Simulation summary

Q: What does r2SCAN give for Cr$_{2}$TiTe$_{4}$ (C2/m)?
A: The mean distance from Te to its 4 nearest neighbours is 2.796 Å.